First-principles data

GGA-PBEsol gives AlSc4N5 (I4/m) a volume of the unit cell of 213.8 Å³ and a number of formula units Z of 2.
GGA-PBEsol gives PtAg2Cu (Cmmm, no. 65) a cell volume V of 119.9 Å³, a number of atoms in the cell of 8 and a volume per atom of 14.99 Å³.
r2SCAN meta-GGA predicts that Na3Hg2 (P42/mnm, no. 136) has a unit-cell volume (Z = 4) of 541.4 Å³.
PBE+D4 predicts that trigonal tellurium (P3121, no. 152) has a cell volume (3 atoms) of 97.87 Å³.
Stillinger-Weber (force field) predicts that CdZnSe2 (P-4m2, no. 115) has a unit cell volume of 100.4 Å³ and a number of formula units Z of 1.
r²SCAN-L gives NaGaO2 (sodium metagallate) (R-3m, no. 166) a unit cell volume (hexagonal axes, 12 atoms) of 148.5 Å³.
r2SCAN meta-GGA predicts that Th2SiN2 (I4/mmm) has a cell volume V of 210.6 Å³ and a number of formula units Z of 2.
PET-MAD-S 1.6 (machine-learned potential) predicts that Cu6Zn (R-3, no. 148) has a unit-cell volume (hexagonal axes) of 246.5 Å³, a number of atoms in the cell of 21 and a volume per atom of 11.74 Å³.
GGA-PBE predicts that SnSi2 (C2/m) has a cell volume of 299.7 Å³, a number of atoms in the cell of 12 and a volume per atom of 24.98 Å³.
MACE-MPA-0 (machine-learned potential) predicts that Pb2SeTe (R-3m, no. 166) has a unit-cell volume (hexagonal axes) of 393.2 Å³, a number of formula units Z of 3 and a volume per atom of 32.77 Å³.
r2SCAN meta-GGA gives Ca2Cu12Zn5 (R-3m, no. 166) a unit cell volume (hexagonal axes) of 805.4 Å³ and a number of formula units Z of 3.
EAM (force field) predicts that Ti4PdAu (Cmmm, no. 65) (remark: doubtful: it relaxed to a cell whose proportions differ from the given one's by over 8%) has a unit cell volume of 210.3 Å³ and a number of atoms in the cell of 12.
MACE-MPA-0 (machine-learned potential) gives Pb3SnTi2O9 (P4mm, no. 99) a volume of the unit cell (Z = 1) of 219.6 Å³ and a volume per atom of 14.64 Å³.
GGA-PBEsol predicts that Sb2Ge2O7 (C2/m, no. 12) has a cell volume (22 atoms) of 293.3 Å³.
HSE03 gives Zr2MnIr2NiAl2 (P-4m2, no. 115) a volume of the conventional unit cell (8 atoms) of 119.6 Å³ and a volume per atom of 14.95 Å³.
r²SCANh predicts that NaAg16Hg6RuSi8O32 (C2, no. 5) has a unit cell volume of 1807 Å³ and a number of formula units Z of 2.
GGA-PBEsol predicts that Cs2Li3At5 (C2/m, no. 12) has a conventional cell volume of 803.6 Å³ and a number of atoms in the cell of 20.
HISS gives PbHgS2 (P3m1, no. 156) a cell volume V of 359.8 Å³ and a number of formula units Z of 3.
r2SCAN meta-GGA predicts that Y2CoPd (P4/mmm, no. 123) has a unit cell volume (4 atoms) of 81.96 Å³.
GGA-PBE predicts that rock-salt titanium(III) nitride has a conventional cell volume of 77.02 Å³, a number of atoms in the cell of 8 and a volume per atom of 9.628 Å³.
GGA-PBEsol predicts that NaNbRhIn (F-43m) has a unit cell volume (Z = 4) of 267.8 Å³.
r²SCAN+U predicts that Sr2FePdO6 (R-3, no. 148) has a conventional cell volume (hexagonal axes) of 361.5 Å³, a number of formula units Z of 3 and a volume per atom of 12.05 Å³.
GGA-PBEsol predicts that PbCd4SeTe4 (R3m, no. 160) has a cell volume V (hexagonal axes, 30 atoms) of 1046 Å³ and a volume per atom of 34.88 Å³.
r2SCAN meta-GGA predicts that Li2Hg2IrO6 (C2/m, no. 12) has a unit-cell volume (22 atoms) of 279.0 Å³.